Crystal & Theory & Remark & Result \\
\hline
non-crystalline Si0.49Al0.29Mg0.22Ox & r2SCAN with HSE06's shift & a learned potential made the glass & theoretical Tauc bandgap E_g 6.13 eV; n (λ = 633 nm) 1.558 \\
non-crystalline Si-Ca-O-N (cation ratio Si:Ca = 69:31, N/(N+O) = 0.1) & r2SCAN with HSE06's shift & a learned potential made the glass & theoretical Tauc bandgap E_g 5.942 eV; n (λ = 633 nm) 1.631 \\
non-crystalline Sb–Te–Se (28 at.% Sb, 44 at.% Te and 28 at.% Se) & r2SCAN with HSE06's shift & a learned potential made the glass; this method failed a lab check: Tauc gap, between like materials & theoretical Tauc bandgap E_g 0.712 eV \\
non-crystalline Ge–Sb–Te–Se (17 at.% Ge, 51 at.% Sb, 6 at.% Te and 26 at.% Se) & r2SCAN with HSE06's shift & a learned potential made the glass; this method failed a lab check: Tauc gap, between like materials & theoretical Tauc bandgap E_g 0.343 eV \\
amorphous Ge32Si18Te50 & r2SCAN with HSE06's shift & a learned potential made the glass; this method failed a lab check: Tauc gap, between like materials & theoretical Tauc bandgap E_g 0.734 eV \\
non-crystalline Al-Si-O-N (cation ratio Al:Si = 70:30, N/(N+O) = 0.17) & r2SCAN with HSE06's shift & a learned potential made the glass & theoretical Tauc bandgap E_g 5.375 eV; n (λ = 633 nm) 1.712 \\
amorphous Si75Al25 oxynitride with 49% N & r2SCAN with HSE06's shift & a learned potential made the glass & theoretical Tauc bandgap E_g 5.207 eV; n (λ = 633 nm) 1.793 \\
non-crystalline Ge–As–Sb–Se (14 at.% Ge, 26 at.% As, 18 at.% Sb and 42 at.% Se) & r2SCAN with HSE06's shift & a learned potential made the glass; this method failed a lab check: Tauc gap, between like materials & theoretical Tauc bandgap E_g 0.951 eV \\
non-crystalline In–Ge–Te–Se (7 at.% In, 45 at.% Ge, 18 at.% Te and 30 at.% Se) & r2SCAN with HSE06's shift & a learned potential made the glass; this method failed a lab check: Tauc gap, between like materials & theoretical Tauc bandgap E_g 0.439 eV \\
non-crystalline In–Ge–Te–S (7 at.% In, 9 at.% Ge, 72 at.% Te and 12 at.% S) & r2SCAN with HSE06's shift & a learned potential made the glass; this method failed a lab check: Tauc gap, between like materials & theoretical Tauc bandgap E_g 0.562 eV \\
non-crystalline Ge–Sb–Te–S (34 at.% Ge, 20 at.% Sb, 30 at.% Te and 16 at.% S) & r2SCAN with HSE06's shift & a learned potential made the glass; this method failed a lab check: Tauc gap, between like materials & theoretical Tauc bandgap E_g 0.397 eV \\
non-crystalline Hf-Zr-O (cation ratio Hf:Zr = 55:45) & r2SCAN with HSE06's shift & a learned potential made the glass & theoretical Tauc bandgap E_g 5.240 eV; n (λ = 633 nm) 2.126 \\